Within SevenNet-l3i5 (machine-learned potential), Pt₅NiGe₂Si₂ (Cm) is found to have a volume of the unit cell of 308.1 Å³ and a number of formula units Z of 2. Zr₄FeCu₃ (P4/mmm) was studied in EAM (force field), where its cell volume V equals 128.6 Å³ and its number of atoms in the cell equals 8. Mg₅Se₂S₂Te (Cm) was studied in DFT-HSE06, where its unit cell volume equals 406.7 Å³, its number of formula units Z equals 2 and its volume per atom equals 20.34 Å³. Within DFT-PBEsol, PtNiGe₂ (Pmc2₁) is found to have a unit cell volume of 117.2 Å³ and a number of atoms in the cell of 8. Within DFT-PBE, RbScO₂ (P6₃/mmc) is found to have a unit-cell volume (8 atoms) of 119.8 Å³. Within DFT-PBEsol, Li₂GaBS₄ (I-4) is found to have a cell volume V (Z = 2) of 274.2 Å³ and a volume per atom of 17.14 Å³. Within r2SCAN+rVV10, Cs2HgSiTe4 (C2/c) is found to have a unit-cell volume (Z = 8) of 2616 Å³. Within DFT-r2SCAN, CrPd₉In₂ (P4/mmm) is found to have a volume of the conventional unit cell of 186.6 Å³ and a number of formula units Z of 1. Within DFT-PBEsol, Zn3GaN (Pm-3m) is found to have a cell volume V (Z = 1) of 70.11 Å³ and a volume per atom of 14.02 Å³. Within PET-MAD-S 1.6 (machine-learned potential), TiHfCN (P4/mmm) is found to have a unit-cell volume (Z = 1) of 44.02 Å³ and a volume per atom of 11.00 Å³. AgNbS2 (R3m) was studied in r2SCAN+rVV10, where its unit cell volume (hexagonal axes) equals 216.6 Å³, its number of atoms in the cell equals 12 and its volume per atom equals 18.05 Å³. Ta₈Si (I4/mmm) was studied in DFT-HSE06, where its conventional cell volume equals 316.1 Å³ and its number of formula units Z equals 2.